| Crystal | Space group | Method | Result |
|---|---|---|---|
| PaGe2 | Fddd | DFT (r2SCAN) | volume of the unit cell 501.6 Å³; number of formula units Z 8 |
| NiPtLa2B2N2 | P-4m2 | MS0 | volume of the unit cell (8 atoms) 108.2 Å³; volume per atom 13.52 Å³ |
| PbSrBr2F2 | P4mm | DFT (r2SCAN) | volume of the unit cell (Z = 1) 133.3 Å³ |
| PdPt2Se6 | P-31m | rev-vdW-DF2 | volume of the unit cell (9 atoms) 183.1 Å³ |